Simulation summary

Hf2Sn3S5Se5 (P3m1) by PBE+D3(BJ) -> cell volume V (Z = 1) 355.1 Å³
AlTaCo6 (P4/mmm) by EAM (force field) -> cell volume V (Z = 1) 99.23 Å³